crystal	symmetry	method	cell volume V (Z = 3) [Å³]	volume per atom [Å³]
hexagonal SnO2	P6_222	r2SCAN meta-GGA	204.6	22.73